First-principles data

## nickel monosulfide (NiS) [#131]
PBEsol results
unit-cell volume (Z = 2): 61.09 Å³

## Li4SnTeSe3 [#41]
HSEsol results
unit-cell volume: 1764 Å³
number of formula units Z: 8
volume per atom: 24.50 Å³

## cuprous fluoride (CuF) [#216]
optB88-vdW results
unit-cell volume: 113.5 Å³
number of atoms in the cell: 8

## AuYSe2 [P3m1]
r2SCAN results
unit-cell volume: 109.5 Å³
number of atoms in the cell: 4

## HgCd3S2Se2 [R3m]
PBEsol results
unit-cell volume (hexagonal axes, 24 atoms): 507.1 Å³

## ScTi2InN [#123]
PET-OMat-S (machine-learned potential) results
unit-cell volume (Z = 1): 79.05 Å³

## Ge5Sn [#119]
vdW-DF-cx results
unit-cell volume (Z = 2): 309.4 Å³

## Hf6Cu7Zn16 [#225]
r2SCAN results
unit-cell volume: 1695 Å³
number of formula units Z: 4

## B5PAs4 [R3m]
PBEsol results
unit-cell volume (hexagonal axes, Z = 3): 396.2 Å³

## BAl2P2As [#44]
r2SCAN results
unit-cell volume (12 atoms): 217.5 Å³
volume per atom: 18.13 Å³

## Fe3Ge2O8 [C2/m]
r2SCAN+U results
unit-cell volume: 303.7 Å³
number of formula units Z: 2
volume per atom: 11.68 Å³

## InScPI [#99]
rev-vdW-DF2 results
unit-cell volume (4 atoms): 119.9 Å³
volume per atom: 29.97 Å³

## rock-salt strontia [#225]
BLYP results
unit-cell volume (8 atoms): 144.6 Å³
volume per atom: 18.07 Å³

## Ca2CdH6 [#139]
LDA results
unit-cell volume: 188.2 Å³
number of atoms in the cell: 18

## cubic elpasolite Cs2KMnF6
r2SCAN+U, at 300 K with vibrations results
unit-cell volume: 760.0 Å³
number of atoms in the cell: 40

## dhcp Al [P63/mmc]
PBEsol results
unit-cell volume (4 atoms): 64.98 Å³

## Cu3CdSbS5 [Pnma]
r2SCAN+rVV10 results
unit-cell volume: 796.4 Å³
number of formula units Z: 4

## In5GaAs2Sb4 [#8]
PBEsol results
unit-cell volume: 753.6 Å³
number of atoms in the cell: 24
volume per atom: 31.40 Å³

## Na2TaBiO6 [#146]
r2SCAN results
unit-cell volume (hexagonal axes): 372.5 Å³
number of formula units Z: 3

## AlGa3P4 [#156]
mBEEF results
unit-cell volume: 163.4 Å³
number of formula units Z: 1

## TiNbWAg [#47]
TM results
unit-cell volume (Z = 1): 66.35 Å³

## ZrNbN2 [P4/mmm]
PBE results
unit-cell volume: 46.24 Å³
number of atoms in the cell: 4

## Fr3OI [P63/mmc]
r2SCAN results
unit-cell volume: 437.4 Å³
number of formula units Z: 2

## HfTiRu2 [Fm-3m]
r2SCAN results
unit-cell volume: 250.7 Å³
number of formula units Z: 4
volume per atom: 15.67 Å³